{"compound": "triclinic F7 Pb1 Sb1", "space_group": "P1̄, triclinic", "system": "electron carriers", "method": "HSE06+SOC", "Seebeck coefficient at 300 K (doping 1e+18 per cm³) [μV/K]": -520, "Seebeck coefficient at 300 K (doping 1e+19 per cm³) [μV/K]": -324, "Seebeck coefficient at 300 K (doping 1e+20 per cm³) [μV/K]": -149, "Seebeck coefficient at 300 K (doping 1e+21 per cm³) [μV/K]": -36}
{"compound": "β-gold monoselenide", "space_group": "C2/m, monoclinic", "system": "free holes", "method": "HSE06+SOC", "Seebeck coefficient at 300 K (doping 1e+18 per cm³) [μV/K]": 119, "Seebeck coefficient at 300 K (doping 1e+19 per cm³) [μV/K]": 249, "Seebeck coefficient at 300 K (doping 1e+20 per cm³) [μV/K]": 120, "Seebeck coefficient at 300 K (doping 1e+21 per cm³) [μV/K]": 35}
{"compound": "monoclinic bismuth rhenium oxide (BiRe₂O₆)", "space_group": "C2/c, monoclinic", "system": "electron carriers", "method": "HSE06+SOC", "Seebeck coefficient at 300 K (doping 1e+18 per cm³) [μV/K]": -11, "Seebeck coefficient at 300 K (doping 1e+19 per cm³) [μV/K]": -11, "Seebeck coefficient at 300 K (doping 1e+20 per cm³) [μV/K]": -11, "Seebeck coefficient at 300 K (doping 1e+21 per cm³) [μV/K]": -6}
{"compound": "Ca5Ta4O15", "space_group": "P-3m1", "system": "electrons", "method": "HSE06+SOC", "Seebeck coefficient at 300 K (doping 1e+18 per cm³) [μV/K]": -513, "Seebeck coefficient at 300 K (doping 1e+19 per cm³) [μV/K]": -320, "Seebeck coefficient at 300 K (doping 1e+20 per cm³) [μV/K]": -162, "Seebeck coefficient at 300 K (doping 1e+21 per cm³) [μV/K]": -69}
{"compound": "cubic nickel silicide (NiSi₆₄)", "space_group": "P4̄3m, cubic", "system": "free holes", "method": "r2SCAN+SOC", "remark": "The undoped crystal's own electrons and holes change the coefficient by 10 μV/K or more up to 10¹⁸ per cm³ at 600 K and up to 10¹⁹ at 900 K, and the second set's often at heavier doping and lower temperature too. Those values, of which some even have their sign reversed, hang on the gap, and on giving electrons and holes the same relaxation time. HSE06 gives these bands a gap of 0.98 eV", "Seebeck coefficient at 300 K (doping 1e+18 per cm³) [μV/K]": 588, "Seebeck coefficient at 300 K (doping 1e+19 per cm³) [μV/K]": 390, "Seebeck coefficient at 300 K (doping 1e+20 per cm³) [μV/K]": 196, "Seebeck coefficient at 300 K (doping 1e+21 per cm³) [μV/K]": 1}
{"compound": "Ba2Cu2O5", "space_group": "Pna21", "system": "electrons", "method": "HSE06+SOC", "remark": "The electrons are so heavy that they may hop rather than move in bands, which the calculation assumes", "Seebeck coefficient at 300 K (doping 1e+18 per cm³) [μV/K]": -715, "Seebeck coefficient at 300 K (doping 1e+19 per cm³) [μV/K]": -516, "Seebeck coefficient at 300 K (doping 1e+20 per cm³) [μV/K]": -318, "Seebeck coefficient at 300 K (doping 1e+21 per cm³) [μV/K]": -125}
{"compound": "monoclinic mercury zinc telluride (HgZn₂Te₃)", "space_group": "Cc, monoclinic", "system": "electron carriers", "method": "HSE06+SOC", "Seebeck coefficient at 300 K (doping 1e+18 per cm³) [μV/K]": -191, "Seebeck coefficient at 300 K (doping 1e+19 per cm³) [μV/K]": -60}
{"compound": "tetragonal Ge2 Hf1 O8 Zr1", "space_group": "I4̄m2, tetragonal", "system": "electron carriers", "method": "r2SCAN+SOC", "Seebeck coefficient at 300 K (doping 1e+18 per cm³) [μV/K]": -418, "Seebeck coefficient at 300 K (doping 1e+19 per cm³) [μV/K]": -226, "Seebeck coefficient at 300 K (doping 1e+20 per cm³) [μV/K]": -77, "Seebeck coefficient at 300 K (doping 1e+21 per cm³) [μV/K]": -45}
{"compound": "hexagonal GeSb4Te7", "space_group": "P-3m1", "system": "holes", "method": "HSE06+SOC", "Seebeck coefficient at 300 K (doping 1e+18 per cm³) [μV/K]": 194, "Seebeck coefficient at 300 K (doping 1e+19 per cm³) [μV/K]": 104, "Seebeck coefficient at 300 K (doping 1e+20 per cm³) [μV/K]": 102}
{"compound": "orthorhombic Ga2 Ge1 Na2 S6", "space_group": "Fdd2, orthorhombic", "system": "free holes", "method": "r2SCAN+SOC", "Seebeck coefficient at 300 K (doping 1e+18 per cm³) [μV/K]": 568, "Seebeck coefficient at 300 K (doping 1e+19 per cm³) [μV/K]": 373, "Seebeck coefficient at 300 K (doping 1e+20 per cm³) [μV/K]": 204, "Seebeck coefficient at 300 K (doping 1e+21 per cm³) [μV/K]": 107}
{"compound": "tetragonal copper gallium aluminum sulfide (Cu₂GaAlS₄)", "space_group": "I4̄2m, tetragonal", "system": "free holes", "method": "r2SCAN+SOC", "Seebeck coefficient at 300 K (doping 1e+18 per cm³) [μV/K]": 565, "Seebeck coefficient at 300 K (doping 1e+19 per cm³) [μV/K]": 369, "Seebeck coefficient at 300 K (doping 1e+20 per cm³) [μV/K]": 189, "Seebeck coefficient at 300 K (doping 1e+21 per cm³) [μV/K]": 72}
{"compound": "cubic perovskite CsYbF3", "space_group": "Pm-3m", "system": "holes", "method": "HSE06+SOC", "remark": "The holes are so heavy that they may hop rather than move in bands, which the calculation assumes", "Seebeck coefficient at 300 K (doping 1e+18 per cm³) [μV/K]": 814, "Seebeck coefficient at 300 K (doping 1e+19 per cm³) [μV/K]": 616}
{"compound": "tetragonal ordered Cd₀.₈Zn₀.₂O", "space_group": "I4, tetragonal", "system": "free holes", "method": "HSE06+SOC", "Seebeck coefficient at 300 K (doping 1e+18 per cm³) [μV/K]": 728, "Seebeck coefficient at 300 K (doping 1e+19 per cm³) [μV/K]": 531, "Seebeck coefficient at 300 K (doping 1e+20 per cm³) [μV/K]": 338, "Seebeck coefficient at 300 K (doping 1e+21 per cm³) [μV/K]": 173}
{"compound": "monoclinic NaH₂AsO₄·H₂O", "space_group": "P2₁/m, monoclinic", "system": "free holes", "method": "r2SCAN+SOC", "remark": "The holes are so heavy that they may hop rather than move in bands, which the calculation assumes", "Seebeck coefficient at 300 K (doping 1e+18 per cm³) [μV/K]": 779, "Seebeck coefficient at 300 K (doping 1e+19 per cm³) [μV/K]": 580, "Seebeck coefficient at 300 K (doping 1e+20 per cm³) [μV/K]": 382, "Seebeck coefficient at 300 K (doping 1e+21 per cm³) [μV/K]": 187}
{"compound": "ZnGa2Te4", "space_group": "P-42m", "system": "holes", "method": "HSE06+SOC", "Seebeck coefficient at 300 K (doping 1e+18 per cm³) [μV/K]": 457, "Seebeck coefficient at 300 K (doping 1e+19 per cm³) [μV/K]": 273, "Seebeck coefficient at 300 K (doping 1e+20 per cm³) [μV/K]": 123, "Seebeck coefficient at 300 K (doping 1e+21 per cm³) [μV/K]": 37}
{"compound": "AgCu2SbS4", "space_group": "I-42m", "system": "holes", "method": "r2SCAN+SOC", "remark": "The undoped crystal's own electrons and holes change the coefficient by 10 μV/K or more up to 10¹⁹ per cm³ at 300 K, up to 10²⁰ at 600 K and up to 10²⁰ at 900 K, and the second set's often at heavier doping and lower temperature too. Those values, of which some even have their sign reversed, hang on the gap, and on giving electrons and holes the same relaxation time. r2SCAN usually makes a gap too narrow. HSE06 gives these bands a gap of 0.72 eV", "Seebeck coefficient at 300 K (doping 1e+18 per cm³) [μV/K]": -19, "Seebeck coefficient at 300 K (doping 1e+19 per cm³) [μV/K]": 198, "Seebeck coefficient at 300 K (doping 1e+20 per cm³) [μV/K]": 162, "Seebeck coefficient at 300 K (doping 1e+21 per cm³) [μV/K]": 66}
{"compound": "tetragonal ordered Mg₀.₅Cd₀.₅Te", "space_group": "P4̄m2, tetragonal", "system": "electron carriers", "method": "r2SCAN+SOC", "Seebeck coefficient at 300 K (doping 1e+18 per cm³) [μV/K]": -259, "Seebeck coefficient at 300 K (doping 1e+19 per cm³) [μV/K]": -98, "Seebeck coefficient at 300 K (doping 1e+20 per cm³) [μV/K]": -29}
{"compound": "hexagonal monocalcium aluminate", "system": "electron carriers", "method": "HSE06+SOC", "Seebeck coefficient at 300 K (doping 1e+18 per cm³) [μV/K]": -388, "Seebeck coefficient at 300 K (doping 1e+19 per cm³) [μV/K]": -199, "Seebeck coefficient at 300 K (doping 1e+20 per cm³) [μV/K]": -60}
{"compound": "monoclinic yttrium tin fluoride (YSnF₇)", "space_group": "P2₁/c, monoclinic", "system": "free holes", "method": "HSE06+SOC", "remark": "The holes are so heavy that they may hop rather than move in bands, which the calculation assumes", "Seebeck coefficient at 300 K (doping 1e+18 per cm³) [μV/K]": 766, "Seebeck coefficient at 300 K (doping 1e+19 per cm³) [μV/K]": 567, "Seebeck coefficient at 300 K (doping 1e+20 per cm³) [μV/K]": 368, "Seebeck coefficient at 300 K (doping 1e+21 per cm³) [μV/K]": 166}
{"compound": "La3(TeO6)(BO3)", "space_group": "P63", "system": "electrons", "method": "HSE06+SOC", "Seebeck coefficient at 300 K (doping 1e+18 per cm³) [μV/K]": -488, "Seebeck coefficient at 300 K (doping 1e+19 per cm³) [μV/K]": -293, "Seebeck coefficient at 300 K (doping 1e+20 per cm³) [μV/K]": -122, "Seebeck coefficient at 300 K (doping 1e+21 per cm³) [μV/K]": -27}
{"compound": "rutile SnO2", "space_group": "P42/mnm", "system": "electrons", "method": "HSE06+SOC", "Seebeck coefficient at 300 K (doping 1e+18 per cm³) [μV/K]": -306, "Seebeck coefficient at 300 K (doping 1e+19 per cm³) [μV/K]": -130, "Seebeck coefficient at 300 K (doping 1e+20 per cm³) [μV/K]": -33}
{"compound": "rhombohedral Ca1 F6 Ge1", "space_group": "R3̄, rhombohedral", "system": "electron carriers", "method": "r2SCAN+SOC", "Seebeck coefficient at 300 K (doping 1e+18 per cm³) [μV/K]": -444, "Seebeck coefficient at 300 K (doping 1e+19 per cm³) [μV/K]": -250, "Seebeck coefficient at 300 K (doping 1e+20 per cm³) [μV/K]": -90, "Seebeck coefficient at 300 K (doping 1e+21 per cm³) [μV/K]": -21}
{"compound": "Sr2MgSb2", "space_group": "Cmc21", "system": "electrons", "method": "HSE06+SOC", "Seebeck coefficient at 300 K (doping 1e+18 per cm³) [μV/K]": -376, "Seebeck coefficient at 300 K (doping 1e+19 per cm³) [μV/K]": -188, "Seebeck coefficient at 300 K (doping 1e+20 per cm³) [μV/K]": -56}
{"compound": "MgZnO2", "space_group": "R-3m", "system": "electrons", "method": "r2SCAN+SOC", "Seebeck coefficient at 300 K (doping 1e+18 per cm³) [μV/K]": -339, "Seebeck coefficient at 300 K (doping 1e+19 per cm³) [μV/K]": -157, "Seebeck coefficient at 300 K (doping 1e+20 per cm³) [μV/K]": -43}
{"compound": "monoclinic K₃Rh(C₂O₄)₂Cl₂·4H₂O", "space_group": "C2/m, monoclinic", "system": "electron carriers", "method": "r2SCAN+SOC", "remark": "The electrons are so heavy that they may hop rather than move in bands, which the calculation assumes", "Seebeck coefficient at 300 K (doping 1e+18 per cm³) [μV/K]": -733, "Seebeck coefficient at 300 K (doping 1e+19 per cm³) [μV/K]": -535, "Seebeck coefficient at 300 K (doping 1e+20 per cm³) [μV/K]": -335, "Seebeck coefficient at 300 K (doping 1e+21 per cm³) [μV/K]": -123}
{"compound": "trigonal lithium cerium phosphide (Li₂CeP₂)", "space_group": "P3̄m1, trigonal", "system": "free holes", "method": "HSE06+SOC", "Seebeck coefficient at 300 K (doping 1e+18 per cm³) [μV/K]": 591, "Seebeck coefficient at 300 K (doping 1e+19 per cm³) [μV/K]": 394, "Seebeck coefficient at 300 K (doping 1e+20 per cm³) [μV/K]": 211, "Seebeck coefficient at 300 K (doping 1e+21 per cm³) [μV/K]": 106}
{"compound": "triclinic P1 S2 Sc1 Se2", "space_group": "P1̄, triclinic", "system": "electron carriers", "method": "HSE06+SOC", "Seebeck coefficient at 300 K (doping 1e+18 per cm³) [μV/K]": -538, "Seebeck coefficient at 300 K (doping 1e+19 per cm³) [μV/K]": -341, "Seebeck coefficient at 300 K (doping 1e+20 per cm³) [μV/K]": -154, "Seebeck coefficient at 300 K (doping 1e+21 per cm³) [μV/K]": -31}
{"compound": "BaF4", "space_group": "P21/m", "system": "electrons", "method": "r2SCAN+SOC", "Seebeck coefficient at 300 K (doping 1e+18 per cm³) [μV/K]": -870, "Seebeck coefficient at 300 K (doping 1e+19 per cm³) [μV/K]": -672, "Seebeck coefficient at 300 K (doping 1e+20 per cm³) [μV/K]": -473, "Seebeck coefficient at 300 K (doping 1e+21 per cm³) [μV/K]": -273}
{"compound": "stannite silver zinc tin sulfide", "system": "free holes", "method": "HSE06+SOC", "Seebeck coefficient at 300 K (doping 1e+18 per cm³) [μV/K]": 562, "Seebeck coefficient at 300 K (doping 1e+19 per cm³) [μV/K]": 365, "Seebeck coefficient at 300 K (doping 1e+20 per cm³) [μV/K]": 179, "Seebeck coefficient at 300 K (doping 1e+21 per cm³) [μV/K]": 60}
{"compound": "trigonal O6 Si1 Sr1 Te1", "space_group": "P312, trigonal", "system": "free holes", "method": "r2SCAN+SOC", "remark": "The holes are so heavy that they may hop rather than move in bands, which the calculation assumes", "Seebeck coefficient at 300 K (doping 1e+18 per cm³) [μV/K]": 827, "Seebeck coefficient at 300 K (doping 1e+19 per cm³) [μV/K]": 628, "Seebeck coefficient at 300 K (doping 1e+20 per cm³) [μV/K]": 430, "Seebeck coefficient at 300 K (doping 1e+21 per cm³) [μV/K]": 233}
{"compound": "monoclinic zirconium titanium oxide (ZrTi₂O₆)", "space_group": "Cm, monoclinic", "system": "electron carriers", "method": "HSE06+SOC", "Seebeck coefficient at 300 K (doping 1e+18 per cm³) [μV/K]": -636, "Seebeck coefficient at 300 K (doping 1e+19 per cm³) [μV/K]": -438, "Seebeck coefficient at 300 K (doping 1e+20 per cm³) [μV/K]": -245, "Seebeck coefficient at 300 K (doping 1e+21 per cm³) [μV/K]": -86}
{"compound": "orthorhombic S2 Se1 Sr3", "space_group": "Immm, orthorhombic", "system": "electron carriers", "method": "r2SCAN+SOC", "Seebeck coefficient at 300 K (doping 1e+18 per cm³) [μV/K]": -495, "Seebeck coefficient at 300 K (doping 1e+19 per cm³) [μV/K]": -300, "Seebeck coefficient at 300 K (doping 1e+20 per cm³) [μV/K]": -124, "Seebeck coefficient at 300 K (doping 1e+21 per cm³) [μV/K]": -30}